Simulation summary

Within DFT-PBEsol, ZrMoZn6 [No. 123] is found to have a conventional cell volume of 121.0 Å³ and a number of formula units Z of 1.

Sr6SiGeO2 [P4/mmm] was studied in DFT-r2SCAN, where its volume of the unit cell (10 atoms) equals 257.1 Å³.

Hf2N2Te [No. 164] was studied in r2SCAN+rVV10, where its cell volume V equals 81.00 Å³ and its number of formula units Z equals 1.

Within rev-vdW-DF2, HfGe [F-43m] is found to have a unit cell volume (8 atoms) of 225.5 Å³.

Within DFT-r2SCAN, SrRe2O8 (strontium perrhenate) [No. 125] is found to have a volume of the conventional unit cell of 928.0 Å³, a number of atoms in the cell of 44 and a volume per atom of 21.09 Å³.

Within DFT-r2SCAN, SrRh5As2 [No. 71] is found to have a unit-cell volume of 269.3 Å³ and a number of atoms in the cell of 16.

NiAs-type cobalt arsenide was studied in r2SCAN+rVV10, where its volume of the unit cell (4 atoms) equals 53.56 Å³ and its volume per atom equals 13.39 Å³.

Within DFT-PBEsol, Mg4Au4GaHg3 [No. 215] is found to have a conventional cell volume (Z = 1) of 258.1 Å³ and a volume per atom of 21.51 Å³.